First-principles data

r²SCAN gives In7Cr9S24 (No. 8) an elastic constant C46 of 9.4 GPa. r²SCAN predicts that Mn20Si12C (P2/m) has a Mn 3d PDOS per atom integrated over occupied states of 5.9, a Mn 3d-band center vs. E_F (occupied states) of -2.48 eV, a Si 3p PDOS per atom integrated over occupied states of 3.1, a Si 3p-band center vs. E_F (occupied states) of -4.35 eV, a C 2p PDOS per atom integrated over occupied states of 3.4 and a C 2p-band center vs. E_F (occupied states) of -5.02 eV. r2SCAN+rVV10 predicts that TlSe-type InGaTe2 has a real part of the dielectric function at 633 nm of 22 and an optical dielectric constant (imaginary part, 633 nm) of 8.7. r²SCAN predicts that CaYAuSi3 (No. 69) has a CIE 1976 lightness of 73, a CIELAB a* of 0.00, a CIE 1976 b* coordinate of -2 and a C*_ab of 2.